LiSrMoF6 [P312] by r²SCAN+U -> hole effective density of states (Nv) at 300 K 2.4e+21 cm^-3, VB1–VB2 splitting in the spin channel of the VBM 0.00 eV